Formula, Symmetry, Method, Remark, Total magnetic moment [μB per formula unit]
tetragonal Mn4BBi2, No. 87, r2SCAN, the magnetic order is undecided, 0.00
scheelite-type PbWO4, I41/a, r2SCANh, -, 0.00
V4Cr5, I4/mmm, r2SCAN, -, 0.00
cubic NaCaCrH6, No. 216, r2SCAN, -, 0.00
Mn2NiCuAs2, P-4m2, r2SCAN, -, 9.0
cubic Y3Au3Sb4, No. 220, r2SCAN+rVV10, -, 0.00
SrCaMn2Bi4, P4mm, PBE, not the ground state, 7.92
bixbyite-type Ni2O3, -, PBEsol+SOC, -, 0.00
rhombohedral Hf2O(SO4)3, No. 167, r2SCAN, -, 0.00
tetragonal LuVGe, No. 129, r2SCAN, the magnetic order is undecided, 0.62
rhombohedral MgAg6Zn6, No. 148, r2SCAN, -, 0.00
Be(BF4)2, P4/ncc, r2SCAN, -, 0.00
tetragonal MnCoAl2, No. 123, r2SCAN, -, 2.01
orthorhombic MnPd, No. 65, vdW-DF2, not the ground state, 4.14
monoclinic CsBaTe2, No. 12, HSEsol, -, 0.00
orthorhombic SiAsS, No. 62, r2SCAN, -, 0.00
cubic Pb2CuWO6, No. 225, r2SCAN, another spin order may be lower, 1.0
orthorhombic Ta4SbSe, No. 51, r2SCAN, -, 0.00
Zr3TaSi2, Fmm2, r2SCAN+rVV10, -, 0.00
orthorhombic TbMnO3, No. 62, r2SCAN+U, 4f moments left out, 4.0
trigonal Sr2MnSnO6, No. 164, PBEsol+U, another spin order may be lower, 3.0
monoclinic VSnAs2Cl2, No. 10, rVV10, another spin order may be lower, 0.87
hexagonal MnIr3, No. 194, r2SCAN, not the ground state, 2.39
HfCo2Al, I4/mmm, PBEsol+SOC, another spin order may be lower, 0.96